{"compound": "Co3Pd2Ge3", "space_group": "P3m1", "method": "LDA", "remark": "another spin order may be lower", "magnetic moment [μB/formula unit]": 1.78}
{"compound": "NaCa4(BO3)3", "space_group": "Ama2", "method": "r2SCAN", "total spin moment [μB per formula unit]": 0.00}
{"compound": "scheelite-type GdAsO4", "method": "PBEsol", "remark": "other calculations of this phase find no net moment", "net magnetic moment [μB per formula unit]": 7.00}
{"compound": "calcium lead fluoride CaPbF4", "space_group": "I41/amd", "method": "PBE0", "net magnetic moment [μB/formula unit]": 0.00}
{"compound": "InTi3N5", "space_group": "Cmcm", "method": "r2SCAN", "total magnetic moment per formula unit [μB]": 0.00}
{"compound": "Tl2CeSbS4", "space_group": "Imma", "method": "r2SCAN+rVV10", "net magnetic moment [μB/formula unit]": 0.00}
{"compound": "Zr2Co2FeNi", "space_group": "C2/m", "method": "PBEsol", "remark": "another spin order may be lower", "total magnetic moment per formula unit [μB]": 2.35}
{"compound": "MgGeP2", "space_group": "I-42d", "method": "HSEsol", "total magnetic moment per formula unit [μB]": 0.00}
{"compound": "cesium thorium telluride CsTh2Te6", "space_group": "Amm2", "method": "PBE", "total magnetic moment [μB per formula unit]": 0.00}
{"compound": "Li2SrCa3Mg4Al2N8", "space_group": "C2/m", "method": "r2SCAN", "total spin moment per formula unit [μB]": 0.00}
{"compound": "thallium cobalt vanadium oxide TlCoVO4", "space_group": "Cm", "method": "PBE+U", "net magnetic moment [μB/formula unit]": 0.00}
{"compound": "intermetallic WPt", "space_group": "P4/mmm", "method": "PBE", "net magnetic moment [μB/formula unit]": 0.00}
{"compound": "palladium tantalum molybdenum oxide PdTa12Mo11O48", "space_group": "Fmm2", "method": "r2SCAN+U", "remark": "the magnetic order is undecided", "total magnetic moment [μB per formula unit]": 2.00}
{"compound": "(H3O)Fe(AsF6)2F", "space_group": "Pnma", "method": "r2SCAN+U+rVV10", "total spin moment per formula unit [μB]": 0.00}
{"compound": "intermetallic CoNiCu2", "space_group": "R3m", "method": "HISS", "remark": "doubtful: the cells may be in different spin or electronic states, so their differences needn't come from the stated change", "total magnetic moment [μB per formula unit]": 2.87}
{"compound": "Sn3O2F2", "space_group": "C2/c", "method": "r2SCAN+rVV10", "magnetic moment per formula unit [μB]": 0.00}